Simulation summary

DFT (r2SCAN) run on RuMgAgF₆ (P3̄1c), temp. 300 K finished: isochoric heat capacity = 2.51 MJ/(m³ K)
DFT (r2SCAN) run on LiH₂PO₃ (Pna2₁), temp. 300 K finished: isochoric heat capacity = 2.10 MJ/(m³ K)
DFT (r2SCAN) run on AgPdS₂O₈ (C2/m), temp. 300 K finished: isochoric heat capacity = 2.18 MJ/(m³ K)
DFT (r2SCAN) run on AlYO₃ (Cmcm), temp. 300 K finished: isochoric heat capacity = 2.34 MJ/(m³ K), cubic forces at classical thermal displacements percent of harmonic = 14
DFT (r2SCAN) run on K2SrP2O6 (C2/m), at 300 K finished: isochoric heat capacity = 1.94 MJ/(m³ K)
r²SCAN+rVV10 run on dehydroxylated pyrophyllite (Al₂Si₄O₁₁) (P1̄), temp. 300 K finished: isochoric heat capacity = 1.95 MJ/(m³ K)